crystal  space group  functional  result
PtCuBe₂  #4  DFT (r2SCAN)  volume of the conventional unit cell 87.20 Å³; number of formula units Z 2
Nb₃TaMo₄  #123  DFT (r2SCAN)  volume of the conventional unit cell 133.3 Å³; number of atoms in the cell 8; volume per atom 16.66 Å³
V₂WMoSi₈  #35  DFT (LDA)  unit cell volume (24 atoms) 306.2 Å³
Ti₄SbN₂S  #187  DFT (r2SCAN)  cell volume V 106.5 Å³; number of formula units Z 1
zinc blende SiGe  -  rSCAN  unit cell volume 171.2 Å³; number of formula units Z 4
ThSi2-type BaGe₂  #141  DFT-PBEsol  conventional cell volume 325.8 Å³; number of formula units Z 4; volume per atom 27.15 Å³
GeO₂  #70  PBE+D3  unit-cell volume 808.2 Å³; number of atoms in the cell 48; volume per atom 16.84 Å³
Sb₄Se₄Br₃Cl  #8  rVV10  volume of the unit cell 724.1 Å³; number of formula units Z 2; volume per atom 30.17 Å³